Within r2SCAN+rVV10, NiHgCs2Cl6 (space group Fm-3m) is found to have a mass per unit volume of 4.68 g/cc, a ΔE vs. competing phases of 33 meV atom⁻¹ and a cohesion energy of 3.07 eV atom⁻¹.